[r2SCAN meta-GGA] B2 HfCo: strain ε of the best symmetry-retaining coincidence lattice with InP(001) = 6.8 %, minimum matching area on InP(001) within 2% lattice mismatch = 87 Å², misfit strain for the best simple symmetry-preserving match to InP(001) = 6.8 %, misfit strain for the best simple lattice match to InP(001) = 6.8 %